DFT results

CrTiO₄H (#26) / r²SCAN+U / average electron effective mass: 3.60 m_0
BaEuGa4O8 (Imm2) / r2SCAN meta-GGA / Fermi-level DOS projected onto Ba 5d orbitals (per eV per Ba atom): 0.003 / Fermi-level DOS projected onto Eu 5d orbitals (per eV per Eu atom): 0.012 / Fermi-level DOS projected onto Eu 4f orbitals (per eV per Eu atom): 3.77 / Fermi-level DOS projected onto Ga 4s orbitals (per eV per Ga atom): 0.007 / Fermi-level DOS projected onto Ga 4p orbitals (per eV per Ga atom): 0.002 / Fermi-level DOS projected onto O 2p orbitals (per eV per O atom): 0.005
Ti₂Eu₂SrO₇ (#139) / r2SCAN meta-GGA / nearest-neighbour Ti–O distance: 1.95 Å / nearest-neighbour Eu–O distance: 2.38 Å / nearest-neighbour Sr–O distance: 2.76 Å
kesterite-type ZnCu₂GeS₄ / vdW-DF3-opt2 / formation energy per atom: -0.50 eV/atom
Zn₂Ag₂Ba₃P₄ (#164) / r²SCAN+rVV10 / formation energy per atom: -0.82 eV/atom
epsilon-SnAg₃ / r2SCAN meta-GGA / DOS at the Fermi level (SOC included): 0.26 per eV per atom
PdRuNiTa (#47) / r2SCAN meta-GGA / Ta 5d PDOS per atom integrated over occupied states: 3.8 / occupied Ta 5d band center relative to the Fermi level: -3.32 eV / Ni 3d PDOS per atom integrated over occupied states: 8.8 / occupied Ni 3d band center relative to the Fermi level: -2.01 eV / Ru 4d PDOS per atom integrated over occupied states: 7.4 / occupied Ru 4d band center relative to the Fermi level: -2.64 eV
ZnK₂GeS₄ (#82) / HSE06 hybrid DFT / calculated energy gap: 3.63 eV